compound & symmetry & system & theory & remark & result & lab value \\
\hline
SrRuSb$_{2}$ & No. 63 & - & DFT-r2SCAN & - & mass density 7.25 g/cm^3; cohesive energy per atom 3.85 eV/atom; N(E$_{F}$) 0.421 per eV per atom & - \\
AlReO$_{4}$ & No. 12 & - & DFT-r2SCAN & - & mass density 7.90 g/cm^3; energy above the convex hull of competing phases 2 meV per atom; cohesive energy per atom 6.13 eV/atom; N(E$_{F}$) 0.17 per eV per atom & - \\
C14H16P2S6 & P-1 & at 4 GPa & r²SCAN+D3(BJ) & - & mass density 1.970 g/cm^3; mean nearest-neighbor separation 1.284 angstrom; average distance from the P site to its first coordination shell 1.400 angstrom & - \\
BaHfAs$_{2}$O$_{8}$ & No. 12 & - & DFT-r2SCAN & - & mass density 5.170 g/cm^3; mean nearest-neighbor separation 1.800 angstrom; lattice parameter a 8.608 angstrom; cell parameter along the b axis 5.567 angstrom; c-axis lattice parameter 7.973 angstrom; lattice angle β of the conventional cell 93.61 degrees & - \\
amorphous Al56Si34Ge10 oxide & - & - & r²SCAN+rVV10 & a learned potential made the glass & ρ 2.925 g/cm^3; Young's modulus (Y) 102.757 GPa; ⟨CN_cation⟩ 4.312; average bond length 1.744 angstrom; formation energy E$_{f}$ -2.922 eV/atom & - \\
Mn6FeCo & P4/mmm & - & DFT-r2SCAN & - & mass density 7.24 g/cm^3 & - \\
BaAs$_{2}$O$_{6}$ & No. 15 & - & r²SCAN+rVV10 & - & mass density 5.05 g/cm^3; energy above the convex hull of competing phases 16 meV per atom; cohesive energy per atom 4.79 eV/atom & - \\
LiFeGeO4 & Imma & - & r²SCAN+U & - & mass density 4.65 g/cm^3; energy above the convex hull of competing phases 20 meV per atom & - \\
amorphous La70Ta30 oxide & - & - & r²SCAN+rVV10 & a learned potential made the glass & ρ 7.01 g/cm^3 & - \\
AlSb & P42/mnm & - & DFT-r2SCAN & - & mass density 3.987 g/cm^3; mean nearest-neighbor separation 2.661 angstrom; lattice parameter a 7.519 angstrom; c-axis lattice parameter 4.383 angstrom; d$_{min}$(Al–any atom) 2.661 angstrom & AlSb (F-43m): density 4.26 g/cm³ (300 K) \\
RbSr$_{6}$N$_{12}$ & No. 139 & - & r²SCAN+rVV10 & - & mass density 3.97 g/cm^3; energy above the convex hull of competing phases 42 meV per atom; cohesive energy per atom 4.34 eV/atom; N(E$_{F}$) 0.22 per eV per atom & - \\
VWSe$_{4}$ & No. 187 & - & DFT-r2SCAN & - & mass density 7.03 g/cm^3; energy above the convex hull of competing phases 5 meV per atom; cohesive energy per atom 4.52 eV/atom & - \\